First-principles data

With rev-vdW-DF2, we obtain for MoReSn2S8 (#156) a unit cell volume (12 atoms) of 241.1 Å³ and a volume per atom of 20.09 Å³.
Calculations on ScGa5N6 (#8) with r2SCAN yield a unit-cell volume of 284.8 Å³ and a number of formula units Z of 2.
With PBEsol, we obtain for RbMgAgTe2 (#119) a cell volume of 307.6 Å³ and a number of atoms in the cell of 10.
With PET-OMAD-S (machine-learned potential), we obtain for In3P2Sb (#156) a cell volume (6 atoms) of 169.3 Å³.
With r2SCAN, we obtain for Fe3Rh (Fm-3m) a volume of the conventional unit cell of 201.4 Å³, a number of atoms in the cell of 16 and a volume per atom of 12.59 Å³.
Calculations on Al2O3 (R-3) with SevenNet-l3i5 (machine-learned potential) yield a cell volume (hexagonal axes, Z = 6) of 276.1 Å³.
Calculations on Y2Ge2O7 (#14) with r²SCAN+rVV10 yield a unit cell volume of 603.7 Å³ and a number of atoms in the cell of 44.
With r2SCAN, we obtain for BaSrMgMoO6 (#216) a unit cell volume (40 atoms) of 512.4 Å³ and a volume per atom of 12.81 Å³.